| crystal | symmetry | theory | result |
|---|---|---|---|
| TaInO2 | Pmm2 | r²SCAN | unit-cell volume 1386 Å³; number of atoms in the cell 80 |
| PdLaSi | P-6m2 | r2SCAN-L | volume of the unit cell (3 atoms) 67.56 Å³ |
| Ba3Ga3Ge2NbO14 | P321 | PBEsol | cell volume 334.2 Å³; number of atoms in the cell 23 |
| GaCr3 | Pm-3n | LDA | volume of the unit cell (Z = 2) 90.76 Å³ |
| antiperovskite Ca3NBi | Pm-3m | PET-OMat-S (machine-learned potential) | volume of the unit cell 119.0 Å³; number of atoms in the cell 5 |
| monoclinic NaSbS2 | C2/c | r²SCAN | unit cell volume (16 atoms) 389.1 Å³; volume per atom 24.32 Å³ |
| CuBaTe2S4 | I-42m | r²SCAN | volume of the unit cell 392.8 Å³; number of atoms in the cell 16 |
| CsBiSTe | R3m | SevenNet-l3i5 (machine-learned potential) | cell volume (hexagonal axes) 440.3 Å³; number of atoms in the cell 12; volume per atom 36.69 Å³ |
| CuBa2Te3 | P21/c | r²SCAN | cell volume (72 atoms) 2607 Å³ |
| Mg3Hg2STe4 | Cm | PBEsol | unit-cell volume (20 atoms) 634.3 Å³; volume per atom 31.71 Å³ |
| Rb2NpF7 | C2/c | r2SCAN+U | cell volume (Z = 4) 649.6 Å³ |
| ZrGeSi4O12 | C2 | MACE-MPA-0+D3(BJ) (machine-learned potential) | conventional cell volume 488.6 Å³; number of atoms in the cell 36; volume per atom 13.57 Å³ |
| Cu2NiMn | I-4m2 | PBEsol | volume of the unit cell (Z = 2) 91.23 Å³ |
| Cu4LuY3C4 | I-42m | PET-OMat-S (machine-learned potential) | unit cell volume (24 atoms) 376.9 Å³; volume per atom 15.71 Å³ |
| magnesium chromate | Cmcm | PBEsol | conventional cell volume (Z = 4) 290.1 Å³ |
| ZrMo4 | I4/m | EAM (force field) | volume of the conventional unit cell 164.9 Å³; number of atoms in the cell 10 |